First-principles data

CsInSn$_2$Te$_6$ (No. 1), element: Cs / a learned potential, harmonic, on a structure that the potential relaxed and DFT didn't / first phononic band gap edge ratio from a machine-learned interatomic potential (upper/lower, 1 when there is no gap) 1.49 / MLIP zero-point energy E$_{ZPE}$ 18.2 meV atom⁻¹ / vibrational entropy at 298 K by a learned potential 501 J/(mol K) / Cs phonon band center (MLIP) 43 cm⁻¹